Calculated properties

crystal  symmetry  system  method  remark  result
FeCo2PtN  #123  pressurized to 3 GPa  hybrid DFT (HSE06)  -  N(E) within ~0.2 eV of EF 0.220 states/eV per atom; degree of spin polarisation around EF -58.19 %; largest single-site spin moment (m_max) 3.250 Bohr magnetons
TiNi4Al5  #123  -  TPSS  -  N(E) within ~0.2 eV of EF 0.498 states/eV per atom
TiAu2Zn  #123  at the lattice parameters of ScAu2Zn  LDA+SOC  -  N(E) within ~0.2 eV of EF 0.854 states/eV per atom; largest single-site spin moment (m_max) 0.514 Bohr magnetons; largest magnitude of the atomic orbital moment μL 0.042 Bohr magnetons
ordered Sn0.5Ge0.25Si0.25P  #82  -  DFT (PBEsol)  -  N(E) within ~0.2 eV of EF 0.159 states/eV per atom
B2 IrAl  Pm-3m  +2.25% biaxial strain in the (110) plane  DFT (PBEsol)  -  N(E) within ~0.2 eV of EF 0.321 states/eV per atom; average band velocity magnitude at EF 3.516 10⁵ m/s; strain energy Es 17.07 meV per atom; average in-plane stress (σxx + σyy)/2 (tensile > 0) 8.540 GPa
CsCl-type VRu  -  uniaxial strain ∥ [111]: +2.4%, transverse dimensions constant  AM05  -  N(E) within ~0.2 eV of EF 1.683 states/eV per atom; average band velocity magnitude at EF 2.955 10⁵ m/s; strain energy Es 9.332 meV per atom; tension-positive uniaxial stress 9.392 GPa
SrPtAgGa2  P4/nmm  (100) surface, 6.6 Å film  r2SCAN+SOC  doubtful  N(E) within ~0.2 eV of EF 0.446 states/eV per atom
Ta3W2  #166  -  DFT (LDA)  -  N(E) within ~0.2 eV of EF 0.804 states/eV per atom
Co6Pd  #166  (11-20) surface plane, 3.8 Å thick film  DFT (r2SCAN)  -  N(E) within ~0.2 eV of EF 1.002 states/eV per atom; degree of spin polarisation around EF -71.64 %; largest single-site spin moment (m_max) 2.194 Bohr magnetons
FeCoNi2  #164  (10-10) surface plane, 4.3 Å thick film  HISS  -  N(E) within ~0.2 eV of EF 0.239 states/eV per atom; degree of spin polarisation around EF -4.26 %; largest single-site spin moment (m_max) 3.256 Bohr magnetons
ScAgCd2  Fm-3m  +1.6% biaxial strain in the (111) plane, other dimensions held  DFT (PBEsol)  -  N(E) within ~0.2 eV of EF 0.453 states/eV per atom; average band velocity magnitude at EF 5.619 10⁵ m/s; strain energy Es 6.122 meV per atom; average in-plane stress (σxx + σyy)/2 (tensile > 0) 3.086 GPa
Ge3S4Te2  #164  at the lattice parameters of Hf3S4Te2  hybrid DFT (HSE06)  -  N(E) within ~0.2 eV of EF 0.541 states/eV per atom
Y2Au2Zn  #65  -  rev-vdW-DF2  -  N(E) within ~0.2 eV of EF 0.764 states/eV per atom
CoRu7  Fm-3m  -  HISS  -  N(E) within ~0.2 eV of EF 0.745 states/eV per atom; Hill shear modulus 235.8 GPa; isotropic Young's modulus in the Voigt–Reuss–Hill (VRH) scheme 582.1 GPa; elastic stiffness coefficient c11 605.1 GPa; elastic stiffness coefficient c12 245.3 GPa; elastic stiffness coefficient c44 282.6 GPa
Ti3S4SeTe  #156  pressurized to 2 GPa  TASK  -  N(E) within ~0.2 eV of EF 0.275 states/eV per atom
RuPtO4  P21/c  (010) surface, 9.0 Å film  optB86b-vdW  -  N(E) within ~0.2 eV of EF 0.700 states/eV per atom